Calculated properties

Compound  Symmetry  Functional  Average Bader volume per Th atom [Å3]  Average Bader volume per Re atom [Å3]  Average Bader volume per Si atom [Å3]  Average Bader volume per C atom [Å3]
Th2Re2Si2C  C2/m  DFT (r2SCAN)  21.6  20.0  17.3  12.0